First-principles data

- Sc2PdSi2 in C2/m, +2.4% uniaxial strain along [001]: HSE06 V/N 17.4 Å³ per atom
- orthorhombic ZnSn<sub>2</sub>O<sub>2</sub>(PO<sub>4</sub>)<sub>2</sub> in Fdd2: HSE06 calculated direct gap E<sub>g</sub>^dir 4.72 eV, calculated E<sub>g</sub>^SOC 4.71 eV, calculated minimum direct band gap with spin-orbit coupling 4.72 eV